## Nb4Rh [Fmmm]
r2SCAN results
unscreened plasma frequency: 5.70 eV
Fermi velocity vF (rms): 4.41 ×10⁵ m/s
resistivity–mean free path product (ρλ): 7.32 ×10⁻¹⁶ Ω m²
minimum plasma energy ħω_p: 4.52 eV
maximum Drude plasma frequency: 6.79 eV
ρ × λ (best axis): 4.89 ×10⁻¹⁶ Ω m²

## YbCoGa5 [P4/mmm]
r2SCAN results
average on-site force constant of Yb: 163 N/m
average on-site force constant of Co: 160 N/m
average on-site force constant of Ga: 99 N/m

## BiInBr6 [C2]
HSE06 results
calculated smallest direct band-gap energy Eg,dir: 3.81 eV
calculated band-gap energy (incl. SOC): 2.89 eV
calculated min. direct gap (incl. SOC): 3.16 eV

## CoGe2 [Fm-3m]
G₀W₀@r2SCAN results
G0W0 electron lifetime at 2 eV: 10.5 fs
electron λ_inel (2 eV, G₀W₀): 6.9 nm
electron λ_inel (5 eV, G₀W₀): 3.1 nm
τh at 2 eV (G₀W₀): 3.0 fs
hole IMFP at 2 eV (G0W0): 1.2 nm

## GaAl3Sb4 [P-43m], electrons
PBEsol on HSE06 bands+SOC results
carrier drift mobility (300 K): 4500 cm²/Vs
weighted mobility μw at 300 K: 230 cm²/Vs
diffusivity D (T = 300 K): 120 cm²/s
transport lifetime τtr at 300 K: 380 fs
relative contribution of the acoustic branches to electrical resistivity (nearest 5%): 5
conductivity mass (300 K): 0.15 m_0

## Bi2Pt2O7 [Fd-3m], N_O center, 48f site, fractional coordinates 0.42, 0.12, 0.12
r2SCAN with HSE06 band edges results
(-/0) level relative to the valence band maximum: 0.26 eV
(-/0) level's depth below the conduction band minimum: 1.83 eV

## Ag2MgTiSe4 [I-4], mobile electrons
HSE06+SOC results
maximum PF/τ at 300 K: 12 ×10¹⁰ W/(m K² s)
maximum PF/τ at 600 K: 26 ×10¹⁰ W/(m K² s)
maximum PF/τ at 900 K: 35 ×10¹⁰ W/(m K² s)

## C14H13NOS [P2_1]
HSE06 results
calculated smallest direct band-gap energy Eg,dir: 4.36 eV
calculated band-gap energy (incl. SOC): 4.25 eV